| formula | symmetry | functional | result |
|---|---|---|---|
| FeInO₂Cl₂ | Pmm2 | r2SCAN+U+rVV10 | hole density of states mass 7.6 m_e; effective density of valence states at 300 K 5.2e+20 per cm³; distance to the next valence band of its spin 0.01 eV |
| InSbSeS₂ | P2₁/m | r2SCAN+rVV10 | hole density of states mass 1.8 m_e; effective density of valence states at 300 K 5.8e+19 per cm³; distance to the next valence band 0.00 eV |
| PbBiO₂(NO₃) | Cm | r2SCAN+rVV10 | hole density of states mass 2.9 m_e; effective density of valence states at 300 K 1.3e+20 per cm³; distance to the next valence band 0.83 eV |
| Mn2TiS6 | C2/m | r2SCAN+rVV10 | hole density of states mass 1.0 m_e; effective density of valence states at 300 K 2.5e+19 per cm³; distance to the next valence band of its spin 0.00 eV |
| AuTeI | P21/c | r2SCAN+rVV10 | hole density of states mass 4.1 m_e; effective density of valence states at 300 K 2.1e+20 per cm³; distance to the next valence band 0.00 eV |
| HoIBr2 | C2/m | r2SCAN+rVV10 | hole density of states mass 1.5 m_e; effective density of valence states at 300 K 4.7e+19 per cm³; distance to the next valence band 0.07 eV |
| MnW2Se2S4 | Pc | r2SCAN+rVV10 | hole density of states mass 2.3 m_e; effective density of valence states at 300 K 9e+19 per cm³; distance to the next valence band of its spin 0.00 eV |
| manganese phosphorus triselenide | C2/m | r2SCAN+rVV10 | hole density of states mass 1.9 m_e; effective density of valence states at 300 K 6.6e+19 per cm³; distance to the next valence band of its spin 0.16 eV |
| C₂₆H₂₂Ag₂F₁₄O₄S₂ | P1̄ | r2SCAN+rVV10 | hole density of states mass 2.7 m_e; effective density of valence states at 300 K 1.1e+20 per cm³; distance to the next valence band 0.17 eV |
| BaH2I | Amm2 | r2SCAN+rVV10 | hole density of states mass 2.3 m_e; effective density of valence states at 300 K 9e+19 per cm³; distance to the next valence band 0.87 eV |
| MgMnI4 | C2/m | r2SCAN+U+rVV10 | hole density of states mass 2.5 m_e; effective density of valence states at 300 K 9.9e+19 per cm³; distance to the next valence band of its spin 0.08 eV |
| TbUSe₄ | C2/m | r2SCAN+rVV10 | hole density of states mass 1.9 m_e; effective density of valence states at 300 K 6.5e+19 per cm³; distance to the next valence band of its spin 0.09 eV |
| InSnICl₂ | P1 | r2SCAN+rVV10 | hole density of states mass 1.1 m_e; effective density of valence states at 300 K 2.8e+19 per cm³; distance to the next valence band 1.11 eV |